First-principles data

We ran PET-MAD-S 1.6 (machine-learned potential) on tetragonal Pb2S2SeSn (space group I4/mmm, no. 139) and found that its unit cell volume is 323.2 Å³ and its number of formula units Z is 2.
When monoclinic C4CaMg (space group Cm, no. 8) is calculated with PET-OMAD-S (machine-learned potential), the cell volume V is 164.7 Å³ and the number of atoms in the cell is 12.
When MgAg2Zn9 (space group R-3m) is calculated with r²SCAN, the cell volume (hexagonal axes, 36 atoms) is 550.8 Å³.
We ran r²SCAN on monoclinic Co4GeSi3 (space group Cm, no. 8) and found that its unit cell volume is 190.8 Å³, its number of formula units Z is 2 and its volume per atom is 11.92 Å³.
We ran PBEsol on monoclinic MgPb2Se4Sn (space group C2/m, no. 12) and found that its volume of the unit cell is 415.0 Å³ and its number of formula units Z is 2.
We ran vdW-DF3-opt2 on hexagonal Hf5Sn3 (space group P63/mcm, no. 193) and found that its volume of the conventional unit cell is 345.3 Å³, its number of atoms in the cell is 16 and its volume per atom is 21.58 Å³.
We ran r²SCAN on orthorhombic AlP3Si (space group Pnma, no. 62) and found that its unit cell volume (20 atoms) is 355.8 Å³.
We ran PBEsol on orthorhombic Hf3O8Zr (space group Pmm2, no. 25) and found that its unit cell volume is 130.4 Å³, its number of formula units Z is 1 and its volume per atom is 10.87 Å³.